Computed values

With MACE-MPA-0 (machine-learned potential), we obtain for Ba2AlTaO6 (P4/mmm) a unit-cell volume (10 atoms) of 133.9 Å³.
With DFT-r2SCAN, we obtain for CaPd4P3 (P4/mmm) a unit-cell volume of 129.2 Å³ and a number of formula units Z of 1.
With DFT-PBEsol, we obtain for WRu2Zn (Fm-3m) a unit-cell volume of 221.8 Å³ and a number of formula units Z of 4.
Calculations on PdPbS4 (P2/m) with rev-vdW-DF2 yield a unit-cell volume of 117.8 Å³ and a number of formula units Z of 1.
With DFT-PBEsol, we obtain for NaSb (P4/mmm) a unit-cell volume of 50.48 Å³ and a number of formula units Z of 1.
Calculations on TcSi15N32 (R-3) with DFT-r2SCAN yield a unit-cell volume (hexagonal axes) of 1076 Å³ and a number of atoms in the cell of 144.
With PET-MAD-S 1.6 (machine-learned potential), we obtain for AgVO3 (Im-3) a unit-cell volume (40 atoms) of 413.3 Å³.
Calculations on MgC2 (I4/mmm) with PET-OMAD-S (machine-learned potential) yield a unit-cell volume (Z = 2) of 72.17 Å³ and a volume per atom of 12.03 Å³.